Computed values

Within HSE06 hybrid DFT, CuPtPd₄Au₂ (space group I4/mmm) is found to have a cell volume V (Z = 2) of 243.8 Å³ and a volume per atom of 15.24 Å³.
Within r²SCAN+rVV10, Ca₂BeWN₄ (space group C2) is found to have a cell volume (Z = 2) of 207.0 Å³.
SrAs₂P (space group C2/m) was studied in r2SCAN meta-GGA, where its unit-cell volume (Z = 4) equals 391.4 Å³.
P3O4F5 (space group P1) was studied in r²SCAN+D4, where its cell volume V (12 atoms) equals 173.3 Å³.
MnAm₆Si₂S₁₄ (space group P3) was studied in r2SCAN meta-GGA, where its conventional cell volume equals 503.7 Å³ and its number of atoms in the cell equals 23.
Within HSE12s, LuScMn4C4 (space group F222) is found to have a unit cell volume of 424.4 Å³, a number of formula units Z of 4 and a volume per atom of 10.61 Å³.
CaIn₂Te₄ (space group I422) was studied in r²SCAN+rVV10, where its cell volume (14 atoms) equals 471.8 Å³.
chalcopyrite cadmium germanium phosphide was studied in DFT (PBE), where its unit cell volume (16 atoms) equals 369.7 Å³.
Cu₂AgSn (space group Fm3̄m) was studied in DFT (PBEsol), where its unit cell volume equals 245.1 Å³ and its number of formula units Z equals 4.
Within DFT (PBEsol), titanium nitride (space group I4/mmm) is found to have a conventional cell volume of 37.21 Å³ and a number of atoms in the cell of 4.
SrRu₂O₄ (space group P2₁/m) was studied in r2SCAN meta-GGA, where its unit cell volume (Z = 2) equals 180.0 Å³.
Within DFT (PBEsol), beta-Sn3N4 (space group P63/m) is found to have a unit cell volume (Z = 2) of 230.7 Å³ and a volume per atom of 16.48 Å³.
Lu₃BiMo₂O₁₂ (space group C2) was studied in r²SCAN+U, where its cell volume equals 914.4 Å³ and its number of formula units Z equals 4.
Nb₂AlC MAX phase was studied in DFT (PBEsol), where its conventional cell volume (Z = 2) equals 114.4 Å³.
Within r2SCAN meta-GGA, Au4In2Sn3BiSb2 (space group I-42m) is found to have a conventional cell volume (Z = 2) of 618.1 Å³ and a volume per atom of 25.75 Å³.
Within PET-MAD-S 1.6+D3(BJ) (machine-learned potential), cubic perovskite cesium cadmium fluoride (space group Pm3̄m) is found to have a cell volume V (5 atoms) of 88.50 Å³.